With r2SCAN+U, we obtain for an interstitial H atom (H_i) in monoclinic FeMg3Si4O12 (No. 6) a binding energy of an extra hydrogen atom to the host lattice of -3.05 eV, a ΔV on adding one H atom of 2.4 Å3 and a net spin moment change of the simulation cell after inserting one hydrogen atom of 1 μ_B.